Task: estimate the HSE06 result for Cd2HgZnSeTe3 in Pmm2.
Answer: volume of the conventional unit cell 257.0 Å³, number of atoms in the cell 8 and volume per atom 32.13 Å³